First-principles data

formula, space group, theory, field gradient Vzz (V) [×10²¹ V/m²], field gradient's asymmetry (V), quadrupole coupling size (V) [MHz], highest NQR line (V) [MHz]
Y3VO5(OH)3, P2_1/m, r2SCAN+U, 11.7, 0.06, 14.7, 3.14